DFT results

Within r²SCAN, orthorhombic NbCrB4 (space group Immm, No. 71) is found to have an average Bader charge of Nb of 1.49 e, an average Bader charge of Cr of 1.09 e and an average Bader charge of B of -0.65 e.

Within r²SCAN, KH2PO4 (space group P21/c) is found to have an average Bader charge of K of 0.90 e, an average Bader charge of H of 0.67 e, an average Bader charge of P of 3.87 e and an average Bader charge of O of -1.53 e.

monoclinic Zr4Rh3Pd (space group Pm, No. 6) was studied in r²SCAN, where its average Bader charge of Zr equals 1.59 e, its average Bader charge of Rh equals -1.63 e and its average Bader charge of Pd equals -1.46 e.

SrCa2Ag2Sn2 (space group R-3m) was studied in r²SCAN, where its average Bader charge of Sr equals 1.43 e, its average Bader charge of Ca equals 1.31 e, its average Bader charge of Ag equals -0.70 e and its average Bader charge of Sn equals -1.33 e.

hexagonal Ru7B3 (space group P6_3mc, No. 186) was studied in r²SCAN, where its average Bader charge of Ru equals 0.05 e and its average Bader charge of B equals -0.11 e.

Within r2SCAN+rVV10, tetragonal MgXe2 (space group P4/nmm, No. 129) is found to have an average Bader charge of Mg of 0.03 e and an average Bader charge of Xe of -0.01 e.

Within r²SCAN, tetragonal ZrFeRu2C (space group P4/mmm, No. 123) is found to have an average Bader charge of Zr of 1.69 e, an average Bader charge of Fe of 0.26 e, an average Bader charge of Ru of -0.40 e and an average Bader charge of C of -1.16 e.

Within r²SCAN, cubic K3Hg4F12 (space group Im-3, No. 204) is found to have an average Bader charge of K of 0.91 e, an average Bader charge of Hg of 1.41 e and an average Bader charge of F of -0.70 e.

Within r2SCAN+U, monoclinic Sr2Ca2MnFe3O12 (space group Pm, No. 6) is found to have an average Bader charge of Sr of 1.62 e, an average Bader charge of Ca of 1.63 e, an average Bader charge of Mn of 1.98 e, an average Bader charge of Fe of 1.97 e and an average Bader charge of O of -1.20 e.

Within r2SCAN+rVV10, Ba3Sr2LaTe6 (space group C2/m) is found to have an average Bader charge of Ba of 1.35 e, an average Bader charge of Sr of 1.47 e, an average Bader charge of La of 1.67 e and an average Bader charge of Te of -1.45 e.

Li4Fe2Cr3Ti3O16 (space group P1) was studied in r2SCAN+U, where its average Bader charge of Li equals 0.89 e, its average Bader charge of Fe equals 1.95 e, its average Bader charge of Cr equals 1.92 e, its average Bader charge of Ti equals 2.36 e and its average Bader charge of O equals -1.27 e.

tetragonal ScMg2Rh4In (space group P4/mmm, No. 123) was studied in r²SCAN, where its average Bader charge of Sc equals 1.58 e, its average Bader charge of Mg equals 1.59 e, its average Bader charge of Rh equals -1.31 e and its average Bader charge of In equals 0.48 e.

Within r²SCAN, orthorhombic Ba12InSi5 (space group Immm, No. 71) is found to have an average Bader charge of Ba of 0.97 e, an average Bader charge of In of -2.08 e and an average Bader charge of Si of -1.73 e.

Within r²SCAN, hexagonal Nb6FeGa2 (space group P-62m, No. 189) is found to have an average Bader charge of Nb of 0.61 e, an average Bader charge of Fe of -1.36 e and an average Bader charge of Ga of -1.14 e.

Within r2SCAN+rVV10, triclinic C3H8N10O (space group P-1, No. 2) is found to have an average Bader charge of C of 1.55 e, an average Bader charge of H of 0.45 e, an average Bader charge of O of -1.30 e and an average Bader charge of N of -0.70 e.

Within r²SCAN, tetragonal Sr2Sn3 (space group P4/mbm, No. 127) is found to have an average Bader charge of Sr of 1.35 e and an average Bader charge of Sn of -0.90 e.

triclinic C8H8CaO8 (space group P-1, No. 2) was studied in r2SCAN+rVV10, where its average Bader charge of Ca equals 1.67 e, its average Bader charge of H equals 0.50 e, its average Bader charge of C equals 0.56 e and its average Bader charge of O equals -1.27 e.

Within r2SCAN+rVV10, tetragonal TlGdSe4 (space group P4/nbm, No. 125) is found to have an average Bader charge of Tl of 0.59 e, an average Bader charge of Gd of 1.81 e and an average Bader charge of Se of -0.60 e.

GdAl2Si2 (space group P-3m1) was studied in r²SCAN, where its average Bader charge of Gd equals 1.48 e, its average Bader charge of Al equals 1.80 e and its average Bader charge of Si equals -2.55 e.

orthorhombic YAg2Zn5 (space group Immm, No. 71) was studied in r²SCAN, where its average Bader charge of Y equals 1.70 e, its average Bader charge of Ag equals -0.70 e and its average Bader charge of Zn equals -0.06 e.

SrZnOS (space group P63mc) was studied in r²SCAN, where its average Bader charge of Sr equals 1.57 e, its average Bader charge of Zn equals 1.02 e, its average Bader charge of O equals -1.42 e and its average Bader charge of S equals -1.18 e.

monoclinic zirconium oxide (space group P2_1/c, No. 14) was studied in r²SCAN, where its average Bader charge of Zr equals 2.69 e and its average Bader charge of O equals -1.34 e.

Within r²SCAN, Fr3IO5 (space group Cmcm) is found to have an average Bader charge of Fr of 0.89 e, an average Bader charge of I of 3.40 e and an average Bader charge of O of -1.21 e.

C42H30N2O2 (space group P-1) was studied in r2SCAN+rVV10, where its average Bader charge of C equals 0.01 e, its average Bader charge of H equals 0.10 e, its average Bader charge of O equals -1.14 e and its average Bader charge of N equals -0.55 e.